Simulation summary

Formula	Space group	Method	Remark	Result
In3AlPAs3	Pmm2	PBEsol	-	unit-cell volume 208.4 Å³; number of formula units Z 1; volume per atom 26.05 Å³
NpGa$_{3}$	P4/mmm	PBEsol	not the ground state	unit-cell volume 73.75 Å³; number of atoms in the cell 4
ThCo$_{2}$	P6/mmm	PBEsol	-	unit-cell volume (Z = 1) 51.32 Å³
Sn$_{3}$Ge$_{5}$C$_{2}$	Imm2	rev-vdW-DF2	-	unit-cell volume (20 atoms) 444.7 Å³
RbCu$_{4}$Se$_{3}$	P4/mmm	r2SCAN+rVV10	-	unit-cell volume (Z = 1) 157.3 Å³
2H-SiGe	-	PBE	-	unit-cell volume 88.28 Å³; number of atoms in the cell 4
CdNiPd3O8	R-3m	r2SCAN+U	-	unit-cell volume (hexagonal axes, 39 atoms) 489.1 Å³
Co$_{3}$Ru	Pm$\bar{3}$m	PET-OMat-S (machine-learned potential)	-	unit-cell volume 46.10 Å³; number of atoms in the cell 4; volume per atom 11.52 Å³
BaNd$_{2}$S$_{4}$	I$\bar{4}$2d	r2SCAN+rVV10	-	unit-cell volume (Z = 4) 684.0 Å³
In$_{6}$AlP$_{7}$	I$\bar{4}$m2	PET-OMAD-S (machine-learned potential)	-	unit-cell volume 689.2 Å³; number of atoms in the cell 28
CsAuSn$_{15}$Te$_{15}$	P1	r2SCAN+rVV10	-	unit-cell volume (Z = 1) 1030 Å³
Sr3AlPO3	P63/mmc	r2SCAN+D4	-	unit-cell volume (16 atoms) 342.8 Å³; volume per atom 21.43 Å³
Ti$_{2}$CrPd	P4/mmm	r2SCAN	-	unit-cell volume 58.80 Å³; number of atoms in the cell 4
Li$_{3}$NbTe$_{4}$	P$\bar{4}$3m	r2SCAN+SOC	-	unit-cell volume 291.9 Å³; number of atoms in the cell 8; volume per atom 36.49 Å³
Nb$_{2}$Mo$_{7}$RuB$_{10}$	P1	r2SCAN	-	unit-cell volume (20 atoms) 209.0 Å³; volume per atom 10.45 Å³
Hf6Co2Pt	Immm	r2SCAN	-	unit-cell volume 669.2 Å³; number of atoms in the cell 36
β-SnSe	Cmcm	LDA	-	unit-cell volume (Z = 4) 204.0 Å³; volume per atom 25.49 Å³
full-Heusler TiFe$_{2}$Sn	-	PBEsol	-	unit-cell volume (Z = 4) 212.6 Å³; volume per atom 13.28 Å³
Hg$_{2}$Be$_{3}$Se$_{3}$Te$_{2}$	Cm	SevenNet-0 (machine-learned potential)	-	unit-cell volume 481.3 Å³; number of atoms in the cell 20
Na$_{2}$Pb$_{2}$S$_{3}$	C2/m	WC	-	unit-cell volume 396.2 Å³; number of atoms in the cell 14; volume per atom 28.30 Å³
Sc$_{3}$FeAg$_{2}$	Cmmm	SevenNet-0 (machine-learned potential)	-	unit-cell volume (Z = 4) 448.1 Å³
MgSiP2	Pna21	r2SCAN	-	unit-cell volume 335.6 Å³; number of formula units Z 4; volume per atom 20.97 Å³
SrCa$_{3}$Pt$_{2}$Pd	R3m	r2SCAN+SOC	-	unit-cell volume (hexagonal axes, 21 atoms) 522.5 Å³
B19 WIr	Pmma	PBEsol	-	unit-cell volume 58.84 Å³; number of formula units Z 2
HfRu3B	Pm-3m	r2SCAN	-	unit-cell volume 68.45 Å³; number of formula units Z 1
InGa$_{2}$AlP$_{4}$	P$\bar{4}$2m	PET-OMAD-S+D3(BJ) (machine-learned potential)	-	unit-cell volume (8 atoms) 166.9 Å³
PtCu$_{4}$	I4/m	PET-OMat-S (machine-learned potential)	-	unit-cell volume (Z = 2) 126.8 Å³
La$_{2}$Ni$_{9}$Al	Cmmm	PBE	-	unit-cell volume (24 atoms) 348.7 Å³; volume per atom 14.53 Å³
Al3BAs4	R3m	PET-OMAD-S (machine-learned potential)	-	unit-cell volume (hexagonal axes) 494.5 Å³; number of atoms in the cell 24
LiCdSeCl	R3m	r2SCAN	-	unit-cell volume (hexagonal axes) 312.2 Å³; number of formula units Z 3
LaTlSe$_{2}$	R$\bar{3}$m	PBEsol	-	unit-cell volume (hexagonal axes, Z = 3) 369.5 Å³; volume per atom 30.79 Å³
CeCuSn	P6$_{3}$mc	SevenNet-l3i5 (machine-learned potential)	-	unit-cell volume (Z = 2) 139.1 Å³